According to GGA-PBEsol, LiGaTe2 (lithium gallium ditelluride) (R-3m) has an elastic tensor component C13 of 19.55 GPa, an elastic tensor component C33 of 54.53 GPa, an elastic tensor component C44 of 23.22 GPa, a polarization-averaged intraband plasma energy of 3.245 eV, an intraband plasma energy for polarisation parallel to the basal plane of 3.701 eV and an intraband plasma energy for polarisation parallel to the c axis of 2.048 eV.